Calculated properties

| crystal | theory | undoped conductivity over relaxation time (900 K) [×10¹⁸ per Ω m s] |
|---|---|---|
| chalcopyrite MgGeAs2 | HSE06 + SOC | 0.00031 |